Calculated properties

Sr4MgSe5 (I4/mmm, No. 139) by r2SCAN meta-GGA => average volume per atom 29.1 Å^3/atom
La5Pd5Cu2 (C2/m, No. 12) by r2SCAN meta-GGA => ρλ figure of merit along the worst transport axis 33.5 ×10⁻¹⁶ Ω m²
CdGeN2 (Pna21), carriers: electrons by HSE06 hybrid DFT (remark: or more) => HSE06 minimum direct CB1–CB2 splitting near the CBM 3 eV
La2Zr2O7 (C2/m, No. 12), negative charge carriers (e⁻) by HSE06 + SOC => Seebeck coefficient at 900 K and a carrier concentration of 1e+18 cm⁻³ -551 μV/K, Seebeck coefficient at 900 K and a carrier concentration of 1e+19 cm⁻³ -354 μV/K, Seebeck coefficient at 900 K and a carrier concentration of 1e+20 cm⁻³ -170 μV/K
YAB (YAl3(BO3)4) (R32, No. 155) by MS2 => bulk modulus B_0 203 GPa
amorphous B74H19C7 at 2.103 g/cm³ by r²SCAN+rVV10 (remark: a learned potential made the glass) => E-modulus 266.299 GPa, mean coordination number 5.753, average bond distance 1.765 Å, formation energy per atom 0.158 eV atom⁻¹, pressure 3.136 GPa
tetragonal Ga2AsP(112) [zincblende (110)]/orthorhombic Bi2MoO6(100) by r²SCAN+rVV10 => W_sep 0.95 J m⁻², minimum atom–atom distance between film and substrate 1.93 Å, interfacial dipole 0.18 eV
Rh6Ga5Sn (Cmmm, No. 65) by r2SCAN meta-GGA => plasma frequency 5.52 eV, r.m.s. Fermi speed 7.33 ×10⁵ m/s, λ × ρ_0 12.8 ×10⁻¹⁶ Ω m², lowest plasma frequency ω_p 4.72 eV, largest intraband plasma frequency 6.78 eV, ρλ along the most favorable axis 8.20 ×10⁻¹⁶ Ω m²
Zr2Fe3Si (P63/mmc), (10-10) surface, ending in Zr2Fe over 2 Fe by r2SCAN meta-GGA => Zr surface-atom displacement along the outward normal, referenced to the slab center 0.03 Å, Fe surface-atom displacement along the outward normal, referenced to the slab center -0.01 Å
Rb2Cu(CO3)2 (Fdd2, No. 43) by r²SCAN+U => hull distance 0.0 meV per atom, calculated density 3.46 g cm⁻³
hexagonal YAlO3 (P6_3/mmc, No. 194), based on the r2SCAN crystal structure by CAM-B3LYP => computed VBM–CBM gap 8.64 eV
a-Al0.7Ta0.3O1.8 on top of 4H-SiC by r²SCAN with hybrid band edges (remark: a learned potential made the glass) => valence-band offset ΔE_v (barrier for holes) 2.89 eV